DFT results

| crystal | symmetry | functional | result |
|---|---|---|---|
| Sc3NiSi3 | #12 | r²SCAN | Sc root mean square displacement (1D RMSD) at 298 K 0.072 angstrom; Ni root mean square displacement (1D RMSD) at 298 K 0.083 angstrom; Si root mean square displacement (1D RMSD) at 298 K 0.073 angstrom |
| InZr2(PO4)3 | #167 | r²SCAN | In root mean square displacement (1D RMSD) at 298 K 0.230 angstrom; Zr root mean square displacement (1D RMSD) at 298 K 0.068 angstrom; P root mean square displacement (1D RMSD) at 298 K 0.075 angstrom; O root mean square displacement (1D RMSD) at 298 K 0.121 angstrom |
| SrVO2(PO4) | #14 | r²SCAN | Sr root mean square displacement (1D RMSD) at 298 K 0.094 angstrom; V root mean square displacement (1D RMSD) at 298 K 0.076 angstrom; P root mean square displacement (1D RMSD) at 298 K 0.078 angstrom; O root mean square displacement (1D RMSD) at 298 K 0.100 angstrom |
| CsDyS2 | #166 | r²SCAN+rVV10 | Cs root mean square displacement (1D RMSD) at 298 K 0.124 angstrom; Dy root mean square displacement (1D RMSD) at 298 K 0.086 angstrom; S root mean square displacement (1D RMSD) at 298 K 0.092 angstrom |
| SrNb5O8 | #83 | r²SCAN | Sr root mean square displacement (1D RMSD) at 298 K 0.131 angstrom; Nb root mean square displacement (1D RMSD) at 298 K 0.055 angstrom; O root mean square displacement (1D RMSD) at 298 K 0.074 angstrom |
| Ca3Cu2O5 | #71 | r²SCAN | Ca root mean square displacement (1D RMSD) at 298 K 0.076 angstrom; Cu root mean square displacement (1D RMSD) at 298 K 0.068 angstrom; O root mean square displacement (1D RMSD) at 298 K 0.084 angstrom |
| Sr2BiInO6 | P21/c | r²SCAN | Sr root mean square displacement (1D RMSD) at 298 K 0.086 angstrom; Bi root mean square displacement (1D RMSD) at 298 K 0.057 angstrom; In root mean square displacement (1D RMSD) at 298 K 0.063 angstrom; O root mean square displacement (1D RMSD) at 298 K 0.094 angstrom |
| TiTaVO6 | P42nm | r²SCAN+U | Ti root mean square displacement (1D RMSD) at 298 K 0.080 angstrom; Ta root mean square displacement (1D RMSD) at 298 K 0.070 angstrom; V root mean square displacement (1D RMSD) at 298 K 0.061 angstrom; O root mean square displacement (1D RMSD) at 298 K 0.077 angstrom |
| rock salt MnSe | - | r²SCAN | Mn root mean square displacement (1D RMSD) at 298 K 0.115 angstrom; Se root mean square displacement (1D RMSD) at 298 K 0.093 angstrom |
| YAg2ScO4 | #164 | r²SCAN | Ag root mean square displacement (1D RMSD) at 298 K 0.128 angstrom; Y root mean square displacement (1D RMSD) at 298 K 0.092 angstrom; Sc root mean square displacement (1D RMSD) at 298 K 0.080 angstrom; O root mean square displacement (1D RMSD) at 298 K 0.087 angstrom |
| beta1-NiZn | - | r²SCAN | Ni root mean square displacement (1D RMSD) at 298 K 0.078 angstrom; Zn root mean square displacement (1D RMSD) at 298 K 0.076 angstrom |
| ScTaSi2O8 | #119 | r²SCAN | Sc root mean square displacement (1D RMSD) at 298 K 0.057 angstrom; Ta root mean square displacement (1D RMSD) at 298 K 0.047 angstrom; Si root mean square displacement (1D RMSD) at 298 K 0.053 angstrom; O root mean square displacement (1D RMSD) at 298 K 0.072 angstrom |